Formula & Symmetry & System & Theory & Result \\
\hline
BaNiTeO6 & P312 & at 300 K & r2SCAN+U & upper cut-off frequency enclosing 50% of the integrated spectral thermal conductivity κ(ω) 76 cm^-1; upper cut-off frequency enclosing 90% of the integrated spectral thermal conductivity κ(ω) 227 cm^-1 \\
copper mercury fluoride (CuHgF8) & No. 2 & - & r²SCAN & shear modulus G 9 GPa; modulus of elasticity in tension 23 GPa \\
Sm-Rh-Sn compound SmRhSn & No. 189 & - & r2SCAN, from the optical spectrum & plasma frequency of the conduction electrons 3.31 eV \\
Y-Sc-Ni-Bi compound Y2ScNi2Bi5 & No. 115 & - & r2SCAN+rVV10 & volume per atom 25 A^3/atom \\
TaIrPd & Cmcm & - & r²SCAN & zz component of the Ta electric-field-gradient tensor in its principal axis system 6.82 ×10²¹ V/m²; asymmetry parameter of the electric field gradient at Ta 0.61; modulus of the tantalum nuclear quadrupole coupling e²Qq/h 523 MHz; highest pure quadrupole resonance frequency of tantalum 108 MHz; zz component of the Pd electric-field-gradient tensor in its principal axis system -7.41 ×10²¹ V/m²; asymmetry parameter of the electric field gradient at Pd 0.77 \\
rubidium lithium manganese bromide (Rb2LiMnBr5) & No. 36 & - & r2SCAN+U+rVV10 & electron effective mass 0.73 m_e \\
Ag2CdSiTe4 & I-42m & - & HSE06 + spin-orbit coupling & carrier concentration n = p in the undoped material at 600 K 1.5e+15 per cm³; carrier concentration n = p in the undoped material at 900 K 7.2e+16 per cm³ \\
Al3N3O4Si2 & No. 119 & - & r²SCAN & calculated bandgap 0.0 eV \\
Ca(BF4)2 & C2/m & - & r2SCAN+rVV10 & E_hull 36 meV per atom; cohesive energy per atom 5.44 eV per atom; crystallographic density Dx 3.07 g/cm3 \\
FeNiTe & P-3m1 & - & rev-vdW-DF2 & formation enthalpy -0.1 eV per atom \\
strontium beryllium oxide (Sr2BeO3) & No. 64 & - & a thermal average over PBEsol's bands (fitted to HSE06's) & electron conductivity effective mass (HSE06) 0.642 m_e \\
Ag2WSe4 & I-42m & - & r2SCAN+rVV10 and r2SCAN & frequency of the strongest Raman-active phonon 264 cm^-1; integrated intensity of the strongest Raman line as a percentage of the total 42; differential Raman cross section per unit volume of the strongest line 5900 ×10⁻⁹ per cm per sr; combined scattering efficiency of all Raman-active modes 14000 ×10⁻⁹ per cm per sr; average high-frequency dielectric constant ε∞ 6.93 \\
Sc2AsTe & R-3m & - & r²SCAN & ρa(300 K) 20 μΩ cm; resistivity ρc at T = 300 K 47 μΩ cm \\
C5H10ErNO8 & No. 4 & - & r2SCAN+rVV10 & shear modulus G 16.7 GPa; modulus of elasticity in tension 44.5 GPa; Poisson's ratio 0.33; crystallographic density Dx 2.87 g/cm3; hydrostatic bulk modulus 42.6 GPa; Ranganathan–Ostoja-Starzewski anisotropy index 0.91 \\
Sr-Mg-La compound SrMg2La & No. 123 & - & GGA-PBEsol & ρ(300 K) 54 μΩ cm \\
barium strontium platinum telluride (BaSr3Pt4Te4) & No. 12 & - & MACE-MPA-0 (machine-learned potential) & volume per atom 28 A^3/atom \\